According to DFT-r2SCAN, Pb2ZnSnSe4 (space group #10) has a cell volume V (8 atoms) of 208.8 Å³ and a volume per atom of 26.10 Å³.